Computed values

Within r²SCAN with HSE06 band edges, cobalt at the zinc position in CaZnSi$_{2}$O$_{6}$ clinopyroxene (optimal growth conditions for forming the defect) (remark: further charges may be stable) is found to have an E$_{f}$(q = +1, E$_{F}$ = E$_{VBM}$) of -2.04 eV, an E$_{f}$(q = 0, E$_{F}$ = E$_{VBM}$) of -0.02 eV and an E$_{f}$(q = -1, E$_{F}$ = E$_{VBM}$) of 5.38 eV. Nickel at the magnesium position in wurtzite magnesium telluride [P6$_{3}$mc] (optimal growth conditions for forming the defect) was studied in r²SCAN+rVV10 with HSE06 band edges, where its E$_{f}$(q = +2, E$_{F}$ = E$_{VBM}$) equals 1.33 eV, its E$_{f}$(q = +1, E$_{F}$ = E$_{VBM}$) equals 0.65 eV, its E$_{f}$(q = 0, E$_{F}$ = E$_{VBM}$) equals 1.05 eV, its E$_{f}$(q = -1, E$_{F}$ = E$_{VBM}$) equals 3.06 eV and its E$_{f}$(q = -2, E$_{F}$ = E$_{VBM}$) equals 6.64 eV. Within r²SCAN with HSE06 band edges, an oxygen self-interstitial in BaCl$_{2}$·H$_{2}$O [Pnma] (optimal growth conditions for forming the defect) is found to have an E$_{f}$(q = +3, E$_{F}$ = E$_{VBM}$) of 1.79 eV, an E$_{f}$(q = +2, E$_{F}$ = E$_{VBM}$) of 1.16 eV, an E$_{f}$(q = 0, E$_{F}$ = E$_{VBM}$) of 2.24 eV, an E$_{f}$(q = -1, E$_{F}$ = E$_{VBM}$) of 5.64 eV and an E$_{f}$(q = -2, E$_{F}$ = E$_{VBM}$) of 7.70 eV. C on Sb's site in orthorhombic Sb2Se3 [Pnma] (site 4c at 0.36 0.25 0.96, in the growth that favours it most) was studied in r²SCAN+rVV10 with HSE06 band edges, where its E$_{f}$(q = +1, E$_{F}$ = E$_{VBM}$) equals 2.27 eV, its E$_{f}$(q = 0, E$_{F}$ = E$_{VBM}$) equals 3.21 eV and its E$_{f}$(q = -1, E$_{F}$ = E$_{VBM}$) equals 4.46 eV. Interstitial Sc in Sc2S3 [P-1] (in the growth that favours it most) was studied in r²SCAN with HSE06 band edges (remark: further charges may be stable), where its E$_{f}$(q = +3, E$_{F}$ = E$_{VBM}$) equals -4.65 eV. Within r²SCAN+rVV10 with HSE06 band edges, fluorine at the selenium position in Ba$_{2}$TeSe$_{2}$ [I4/mmm] (optimal growth conditions for forming the defect) is found to have an E$_{f}$(q = +1, E$_{F}$ = E$_{VBM}$) of 0.67 eV, an E$_{f}$(q = 0, E$_{F}$ = E$_{VBM}$) of 1.32 eV and an E$_{f}$(q = -1, E$_{F}$ = E$_{VBM}$) of 2.27 eV. Within r²SCAN with HSE06 band edges, lithium at the zinc position in CaZn$_{3}$O$_{4}$ [Cm] (2a site, fractional coordinates 0.24, 0, 0.89, growth limit where the defect forms most readily) is found to have an E$_{f}$(q = +1, E$_{F}$ = E$_{VBM}$) of 1.02 eV, an E$_{f}$(q = 0, E$_{F}$ = E$_{VBM}$) of 1.45 eV and an E$_{f}$(q = -1, E$_{F}$ = E$_{VBM}$) of 2.37 eV. Within r²SCAN with HSE06 band edges, antisite sulfur on the zinc sublattice in Hg$_{2}$ZnS$_{3}$ [Cmc2$_{1}$] (optimal growth conditions for forming the defect) (remark: further charges may be stable) is found to have an E$_{f}$(q = +4, E$_{F}$ = E$_{VBM}$) of 0.80 eV, an E$_{f}$(q = +3, E$_{F}$ = E$_{VBM}$) of 0.48 eV, an E$_{f}$(q = +2, E$_{F}$ = E$_{VBM}$) of 0.61 eV, an E$_{f}$(q = +1, E$_{F}$ = E$_{VBM}$) of 1.04 eV and an E$_{f}$(q = 0, E$_{F}$ = E$_{VBM}$) of 1.87 eV. Dy on Cd's site in Ag2CdSnS4 [I-42m] (in the growth that favours it most) was studied in r²SCAN+rVV10 with HSE06 band edges, where its E$_{f}$(q = +1, E$_{F}$ = E$_{VBM}$) equals 0.40 eV, its E$_{f}$(q = 0, E$_{F}$ = E$_{VBM}$) equals 1.69 eV and its E$_{f}$(q = -1, E$_{F}$ = E$_{VBM}$) equals 3.53 eV. Within r²SCAN with HSE06 band edges, aluminum at the tin position in SrSnSi$_{3}$O$_{9}$ [P$\bar{6}$c2] (optimal growth conditions for forming the defect) (remark: further charges may be stable) is found to have an E$_{f}$(q = -1, E$_{F}$ = E$_{VBM}$) of 3.50 eV. S vacancy in RuPS [P21/c] (in the growth that favours it most) was studied in r²SCAN with HSE06 band edges, where its E$_{f}$(q = +2, E$_{F}$ = E$_{VBM}$) equals 2.02 eV, its E$_{f}$(q = +1, E$_{F}$ = E$_{VBM}$) equals 2.44 eV, its E$_{f}$(q = 0, E$_{F}$ = E$_{VBM}$) equals 3.14 eV, its E$_{f}$(q = -1, E$_{F}$ = E$_{VBM}$) equals 4.09 eV and its E$_{f}$(q = -2, E$_{F}$ = E$_{VBM}$) equals 5.08 eV. A copper self-interstitial in Cu$_{2}$TiTe$_{3}$ [C2/m] (optimal growth conditions for forming the defect) was studied in r²SCAN with HSE06 band edges, where its E$_{f}$(q = +1, E$_{F}$ = E$_{VBM}$) equals 0.40 eV, its E$_{f}$(q = 0, E$_{F}$ = E$_{VBM}$) equals 0.59 eV and its E$_{f}$(q = -1, E$_{F}$ = E$_{VBM}$) equals 1.22 eV.